Calculated properties

Task: estimate the r2SCAN+rVV10 result for Ba2ScPaS6 [P21/c].
Answer: average QTAIM charge of Ba 1.53 e, average QTAIM charge of Sc 1.88 e, average QTAIM charge of Pa 2.34 e and average QTAIM charge of S -1.21 e

Q: What does r²SCAN give for orthorhombic SrRh3BAs [No. 63]?
A: The average QTAIM charge of Sr is 1.38 e, the average QTAIM charge of Rh is -0.43 e, the average QTAIM charge of B is 0.13 e and the average QTAIM charge of As is -0.23 e.

Q: What does r²SCAN give for tetragonal Ag7Al [No. 123]?
A: The average QTAIM charge of Ag is -0.15 e and the average QTAIM charge of Al is 1.02 e.

Q: What does r2SCAN+U give for triclinic Mo4O11 [No. 1]?
A: The average QTAIM charge of Mo is 2.78 e.

Task: estimate the r²SCAN result for MgBeGeO4 [I-4].
Answer: average QTAIM charge of Mg 1.76 e, average QTAIM charge of Be 1.76 e, average QTAIM charge of Ge 2.47 e and average QTAIM charge of O -1.50 e

Task: estimate the r²SCAN result for tetragonal ordered Hf0.5Ti2.5In2 [No. 123].
Answer: average QTAIM charge of Hf 0.11 e, average QTAIM charge of Ti 0.69 e and average QTAIM charge of In -0.89 e

Q: What does r²SCAN give for monoclinic CaRhF5 [No. 15]?
A: The average QTAIM charge of Ca is 1.71 e, the average QTAIM charge of Rh is 1.72 e and the average QTAIM charge of F is -0.69 e.

Q: What does r²SCAN give for orthorhombic CaRhGe2 [No. 63]?
A: The average QTAIM charge of Ca is 1.42 e, the average QTAIM charge of Rh is -0.96 e and the average QTAIM charge of Ge is -0.23 e.

Task: estimate the r²SCAN result for Bi2HfF11 [Ibam].
Answer: average QTAIM charge of Bi 2.49 e, average QTAIM charge of Hf 2.97 e and average QTAIM charge of F -0.72 e

Q: What does r²SCAN give for tetragonal V2PdPt [No. 123]?
A: The average QTAIM charge of V is 1.04 e, the average QTAIM charge of Pd is -0.77 e and the average QTAIM charge of Pt is -1.32 e.

Q: What does r²SCAN give for orthorhombic ZrRuRhPt [No. 47]?
A: The average QTAIM charge of Zr is 1.77 e, the average QTAIM charge of Ru is -0.31 e, the average QTAIM charge of Rh is -0.49 e and the average QTAIM charge of Pt is -0.97 e.

Q: What does r²SCAN give for Na2HfSe3 [C2/m]?
A: The average QTAIM charge of Na is 0.86 e, the average QTAIM charge of Hf is 2.15 e and the average QTAIM charge of Se is -1.29 e.

Task: estimate the r²SCAN result for tetragonal Ba2Au5Ge2 [No. 123].
Answer: average QTAIM charge of Ba 1.43 e, average QTAIM charge of Au -0.72 e and average QTAIM charge of Ge 0.37 e

Task: estimate the r2SCAN+U result for trigonal KSnMoF6 [No. 143].
Answer: average QTAIM charge of K 0.91 e, average QTAIM charge of Sn 1.64 e, average QTAIM charge of Mo 2.14 e and average QTAIM charge of F -0.78 e

Q: What does r²SCAN give for monoclinic Y4CNS2 [No. 10]?
A: The average QTAIM charge of Y is 1.85 e, the average QTAIM charge of C is -2.33 e, the average QTAIM charge of N is -2.02 e and the average QTAIM charge of S is -1.52 e.

Q: What does r²SCAN give for orthorhombic CaYCu2Ga4 [No. 38]?
A: The average QTAIM charge of Ca is 1.33 e, the average QTAIM charge of Y is 1.62 e, the average QTAIM charge of Cu is -0.62 e and the average QTAIM charge of Ga is -0.43 e.